{"formula": "rock-salt BaTe", "sg": "Fm-3m", "xc": "r2SCAN+rVV10", "cV(298 K) [J g⁻¹ K⁻¹]": 0.186}
{"formula": "K2PdF4", "sg": "C2/m, No. 12", "xc": "r2SCAN meta-GGA", "cV(298 K) [J g⁻¹ K⁻¹]": 0.594}